Formula & Space group & Theory & Result \\
\hline
rhombohedral Sr3Ca3(BO3)4 & No. 155 & r2SCAN meta-GGA & volume of the conventional unit cell (hexagonal axes, 66 atoms) 833.6 Å³ \\
orthorhombic Y3Zn9Al2 & No. 71 & r2SCAN meta-GGA & unit cell volume (Z = 2) 496.2 Å³ \\
tetragonal Zr2NS & No. 123 & MS2 & unit cell volume (4 atoms) 59.43 Å³ \\
cubic Fr2CsAgF6 & No. 225 & PET-MAD-S 1.6 (machine-learned potential) & volume of the unit cell 884.9 Å³; number of atoms in the cell 40; volume per atom 22.12 Å³ \\
orthorhombic Mg6Zn4CdSi & No. 65 & PET-MAD-S 1.6 (machine-learned potential) & volume of the conventional unit cell 429.8 Å³; number of atoms in the cell 24; volume per atom 17.91 Å³ \\
hcp Al & No. 194 & DFT (PBE) & cell volume (2 atoms) 33.24 Å³ \\
tetragonal NaPdIn2 & No. 123 & r2SCAN meta-GGA & cell volume V 87.84 Å³; number of atoms in the cell 4; volume per atom 21.96 Å³ \\
tetragonal CuAuIn2S4 & No. 82 & PET-MAD-S 1.6 (machine-learned potential) & cell volume V (16 atoms) 361.8 Å³; volume per atom 22.61 Å³ \\
tetragonal Ti3AuIn2 & No. 123 & DFT (PBEsol) & unit cell volume 106.4 Å³; number of formula units Z 1 \\
trigonal TmYO2BrCl & No. 156 & r2SCAN+D4 & volume of the conventional unit cell 236.8 Å³; number of formula units Z 2 \\
trigonal TiTaNb & No. 156 & r2SCAN meta-GGA & cell volume V 53.21 Å³; number of atoms in the cell 3 \\
W4STe7 & P3m1 & rev-vdW-DF2 & volume of the conventional unit cell 292.8 Å³; number of atoms in the cell 12; volume per atom 24.40 Å³ \\